DFT results

- Ba5P in C2/m, monoclinic: DFT-r2SCAN EFG tensor eigenvalue Vzz for P -2.12 ×10²¹ V/m², EFG asymmetry (P) 0.88